Computed values

formula	space group	case	theory	remark	result
MgNi3B2	P6422	-	r²SCAN	-	Drude plasma energy ħΩ_p 1.81 eV; √⟨v_F²⟩ 2.64 ×10⁵ m/s; interconnect figure of merit ρλ 41.6 ×10⁻¹⁶ Ω m²; ωp,min 1.53 eV; maximum plasma energy ħω_p 2.27 eV; figure of merit ρλ along the optimal transport axis 27.0 ×10⁻¹⁶ Ω m²
arsenic monoselenide	P21/c	-2% strain applied along the [010] axis	MACE-MPA-0+D3(BJ) (machine-learned potential)	-	strain-induced change in total energy 0.696 meV/atom; uniaxial stress σ (positive in tension) -0.404 GPa
Ta2V3W	R-3m	-	HSE12s	-	N(E) within ~0.2 eV of EF 0.268 states/eV per atom
Ni(111) [Fm-3m] on a TiSi(001) [Pnma] substrate, lattice match 3	-	-	r2SCAN+rVV10	-	ideal work of separation (W_sep) 3.66 J/m²; minimum distance across the interface d_min 2.20 Å; junction contact potential 0.986 eV
antiperovskite Mn3PtN	Pm-3m	-	r²SCAN	-	d ln μ/d ln V of the magnetic moment μ 0.72; bulk modulus 139 GPa
HfV3O9	Cc	-	r2SCAN+U	-	width of the fully spin-polarized energy window below the VBM 2.40 eV; energy of the other spin channel's band edge above the conduction band minimum 0.29 eV
K6H2I3Br	C2/m	-	r2SCAN+rVV10	-	avg. Bader vol. (K) 23.8 Å^3; avg. Bader vol. (H) 28.1 Å^3; avg. Bader vol. (I) 58.3 Å^3; avg. Bader vol. (Br) 47.0 Å^3
Nd2Be2SiO7	P-421m	-	r²SCAN	-	largest electro-optic tensor element rij 0.45 pm/V; maximum electro-optic figure of merit n³r 2.92 pm/V; largest electro-optic n³r normalised to the permittivity along the field 0.28 pm/V
zinc-blende SiGe	-	O_i-B_Ge, ordered mixed crystal	HSE06	-	binding energy Eb (positive if bound) for (B_Ge-O_i)′ from B_Ge′ + O_i× 0.81 eV
CoAgSn2	P-3m1	-	r2SCAN+rVV10	-	N(E) within ~0.2 eV of EF 0.598 states/eV per atom; average vF 5.745 10⁵ m/s; unscreened plasma energy averaged over polarisation directions 5.687 eV; Drude ħω_p (ab-plane component) 6.643 eV; c-axis Drude plasma frequency 2.959 eV; direction-averaged resistivity scaling figure of merit (ρ0λ) 10.39 10⁻¹⁶ Ω m²
BaIrPtO6	P312	+0.5% biaxial strain in the (0001) plane	HSE06	-	relative change in the (0001) interplanar spacing -0.583 %
LaBiOS2	P4/nmm	-	r2SCAN + SOC	The undoped crystal's own electrons and holes change the coefficient by 10 μV/K or more up to 10¹⁸ per cm³ at 600 K and up to 10¹⁹ at 900 K, and the second set's often at heavier doping and lower temperature too. Those values, of which some even have their sign reversed, hang on the gap, and on giving electrons and holes the same relaxation time. r2SCAN usually makes a gap too narrow. HSE06 gives these bands a gap of 0.68 eV	undoped conductivity σ along lattice vector a divided by scattering time τ at 300 K 0.00098 ×10¹⁸ per Ω m s; undoped conductivity σ along lattice vector a divided by scattering time τ at 600 K 0.23 ×10¹⁸ per Ω m s; undoped conductivity σ along lattice vector a divided by scattering time τ at 900 K 1.7 ×10¹⁸ per Ω m s; undoped electrical conductivity over relaxation time along the c axis at 300 K 3.2e-06 ×10¹⁸ per Ω m s; undoped electrical conductivity over relaxation time along the c axis at 600 K 0.00065 ×10¹⁸ per Ω m s; undoped electrical conductivity over relaxation time along the c axis at 900 K 0.0069 ×10¹⁸ per Ω m s